- La₄AuAsTe₂ [P2/m]: r2SCAN+rVV10 energy above hull 57 meV/atom, cohesive energy 5.17 eV/atom, states at Fermi level 0.72 per eV per atom, unenhanced Sommerfeld coefficient 13.52 mJ/(mol K²), density 7.08 g/cm³, formation energy with spin-orbit coupling -1.584 eV/atom